We ran r2SCAN shifted to the HSE06 gap on BeAg4F6 [Cc] and found that its static refractive index n(0) is 1.79, its electronic dielectric constant is 3.20, its n at 589 nm is 1.85, its static electronic birefringence is 0.064, its birefringence (λ = 589 nm) is 0.081 and its direct absorption onset at α = 1 μm⁻¹ is 2.80 eV.